DFT results

Calculations on Ge1 Mg4 Si1 (R-3m) with GGA-PBEsol yield a unit cell volume (hexagonal axes) of 382.6 Å³ and a number of formula units Z of 3.
Calculations on La2NiGaC (P4/mmm) with GGA-PBEsol yield a unit-cell volume of 102.8 Å³ and a number of formula units Z of 1.
With GGA-PBE, we obtain for NaGaH4 (Cmcm) a conventional cell volume of 327.4 Å³ and a number of atoms in the cell of 24.
Calculations on iron manganese telluride (FeMn2Te4) (C2/m) with PET-OMat-S (machine-learned potential) yield a unit cell volume of 323.4 Å³ and a number of formula units Z of 2.
Calculations on Al2 As1 B2 P1 Sb2 (Cm) with r²SCAN yield a unit cell volume of 319.9 Å³ and a number of atoms in the cell of 16.
With GGA-PBE, we obtain for hafnium copper silicide (Hf4CuSi4) (C2/m) a cell volume V of 298.4 Å³, a number of formula units Z of 2 and a volume per atom of 16.58 Å³.
With r²SCAN, we obtain for Th3Os intermetallic (Cmcm) a volume of the conventional unit cell (16 atoms) of 451.4 Å³.
Calculations on Ge1 Pt2 Ru2 Si3 (Pm) with DFT-LDA yield a volume of the unit cell of 113.4 Å³ and a number of formula units Z of 1.
With r²SCAN, we obtain for zirconium tantalum nitride (ZrTaN2) (P63/mmc) a cell volume of 89.92 Å³ and a number of formula units Z of 2.
With r²SCAN, we obtain for rubidium sodium titanium telluride (Rb2Na2TiTe4) (C222) a volume of the conventional unit cell of 747.1 Å³ and a number of atoms in the cell of 18.
Calculations on Ge7 Si1 (Amm2) with GGA-PBEsol yield a volume of the unit cell of 361.0 Å³, a number of formula units Z of 2 and a volume per atom of 22.56 Å³.
Calculations on sodium tungsten bromide (Na3W2Br9) (Cm) with r2SCAN+rVV10 yield a conventional cell volume (Z = 2) of 775.3 Å³.